First-principles data

formula & space group & functional & remark & result & observed \\
\hline
Sc2Fe3Ir & R-3m, no. 166 & r²SCAN & - & theoretical density 8.15 g/cm^3; ΔE vs. competing phases -20 meV/atom; E_coh 5.34 eV atom⁻¹; DOS at the Fermi level 0.38 per eV per atom & - \\
AgNiSb2 & P-3m1, no. 164 & r²SCAN & - & theoretical density 8.272 g/cm^3; avg. NN distance rNN 2.662 Å; cell length a 4.132 Å; lattice constant c 5.566 Å; mean Ag-site bond distance (CN = 8) 2.892 Å & - \\
(ZnO)0.66(SnO2)0.34 glass & - & r2SCAN+rVV10 & a learned potential made the glass & density (d) 6.143 g/cm^3; elastic modulus (E) 116.288 GPa; cation coordination number (mean) 4.873; average bond distance 2.028 Å; energy of formation from the elements -1.656 eV atom⁻¹ & - \\
Sr3Te2Br2 & R-3m, no. 166 & r2SCAN+rVV10 & - & theoretical density 4.49 g/cm^3; ΔE vs. competing phases 22 meV/atom; E_coh 4.15 eV atom⁻¹ & - \\
AgNb2F11 & Ibam, no. 72 & r²SCAN & - & theoretical density 3.93 g/cm^3 & - \\
Ti2MoSi & P4_2/mmc, no. 131 & r²SCAN & - & theoretical density 6.106 g/cm^3; avg. NN distance rNN 2.521 Å; cell length a 4.905 Å; lattice constant c 4.968 Å; mean Ti-site bond distance (CN = 14) 2.865 Å & - \\
Hf3SiO8 & P-43m, no. 215 & r²SCAN & - & theoretical density 9.20 g/cm^3; ΔE vs. competing phases 69 meV/atom; E_coh 7.43 eV atom⁻¹ & - \\
Na2Ba6PN & P-3m1 & r²SCAN & - & theoretical density 3.093 g/cm^3; avg. NN distance rNN 3.122 Å; cell length a 8.668 Å; lattice constant c 7.548 Å; N–neighbour distance averaged over the 6 closest atoms 2.779 Å; P–neighbour distance averaged over the 6 closest atoms 3.072 Å & - \\
Ho2(SO4)3 & P2/c, no. 13 & r2SCAN+rVV10 & - & theoretical density 4.70 g/cm^3; ΔE vs. competing phases 55 meV/atom & Ho2(SO4)3 (phase not stated): density = 3.83 g/cm³ (296 K, sample not very pure, pycnometry) \\
MgV2Se4 & C2/m & r2SCAN+rVV10 & - & theoretical density 5.12 g/cm^3; ΔE vs. competing phases 46 meV/atom; E_coh 4.31 eV atom⁻¹ & - \\
Si0.69Zr0.18Al0.13O0.63N0.87 glass & - & r2SCAN+rVV10 & a learned potential made the glass & mass per unit volume 3.40 g/cm^3 & - \\
NiGeWO6 & Pnc2, no. 30 & r2SCAN+U & - & theoretical density 7.50 g/cm^3; ΔE vs. competing phases 69 meV/atom & - \\
CaRuSiSe5 & P2_1, no. 4 & r²SCAN & - & theoretical density 4.94 g/cm^3; ΔE vs. competing phases 221 meV/atom; E_coh 3.96 eV atom⁻¹ & - \\
SrNiSi2O6 & C2/c, no. 15 & r2SCAN+U & - & theoretical density 4.32 g/cm^3; ΔE vs. competing phases -2 meV/atom & - \\
Sc3SiTe2 & Immm, no. 71 & r2SCAN+rVV10 & - & theoretical density 4.89 g/cm^3; ΔE vs. competing phases 21 meV/atom; E_coh 4.94 eV atom⁻¹; DOS at the Fermi level 0.40 per eV per atom & - \\
MnAl8B18 & R-3m, no. 166 & r²SCAN & - & theoretical density 3.39 g/cm^3; ΔE vs. competing phases 26 meV/atom; E_coh 5.38 eV atom⁻¹; DOS at the Fermi level 0.14 per eV per atom & - \\